First-principles data

LiMgCu12Al2 (space group Imm2) / DFT (r2SCAN) / largest Li–ligand distance in the first coordination shell 2.584 Å